Computed values

| compound | symmetry | theory | result |
|---|---|---|---|
| MgGe3Br8 | R-3m | r2SCAN+rVV10 | quadrupole coupling size (Ge) 3.56 MHz; highest NQR line (Ge) 0.592 MHz |
| rhombohedral CaBi2PtO6 | R3, #146 | r2SCAN meta-GGA | electron Frohlich coupling 2.45; electron polaron binding 97 meV; electron polaron mass 1.2 m_e; hole Frohlich coupling 3.61; hole polaron binding 145 meV; hole polaron mass 3.7 m_e |